Computed values

According to r²SCAN+rVV10, triclinic Sr₅Se₇ (space group No. 2) has a unit cell volume of 376.8 Å³, a number of atoms in the cell of 12 and a volume per atom of 31.40 Å³.
According to r²SCAN+rVV10, triclinic C₁₆H₁₁AgF₂N₃O₂P (space group No. 2) has a unit cell volume (Z = 2) of 795.6 Å³ and a volume per atom of 11.05 Å³.
According to PET-OMat-S (machine-learned potential), ZnMnSb2 (space group P4/nmm) (remark: not the ground state) has a unit cell volume of 172.6 Å³ and a number of atoms in the cell of 8.
At the DFT-PBEsol level, trigonal In₃Ga₃P₅As (space group No. 156) shows a unit cell volume of 277.5 Å³ and a number of atoms in the cell of 12.
According to MACE-MPA-0 (machine-learned potential), orthorhombic La₄Ag₆CuNi (space group No. 42) has a unit cell volume of 1159 Å³ and a number of atoms in the cell of 48.
According to DFT (LDA), YFe5 (space group P6/mmm) has a unit cell volume (6 atoms) of 77.89 Å³ and a volume per atom of 12.98 Å³.
According to DFT-r2SCAN, tetragonal Pb₂NbZrO₆ (space group No. 123) has a unit cell volume of 138.9 Å³ and a number of atoms in the cell of 10.
According to r²SCAN+rVV10, LuSI (space group R-3m) has a unit cell volume (hexagonal axes) of 533.7 Å³ and a number of atoms in the cell of 18.